Calculated properties

formula	symmetry	system	functional	absolute Seebeck coefficient S(T = 900 K) at doping level N = 1e+18 cm⁻³ [μV K⁻¹]	absolute Seebeck coefficient S(T = 900 K) at doping level N = 1e+19 cm⁻³ [μV K⁻¹]	absolute Seebeck coefficient S(T = 900 K) at doping level N = 1e+20 cm⁻³ [μV K⁻¹]	absolute Seebeck coefficient S(T = 900 K) at doping level N = 1e+21 cm⁻³ [μV K⁻¹]
magnesium hafnate	R3c	hole carriers	HSE06 + SOC	881	683	485	289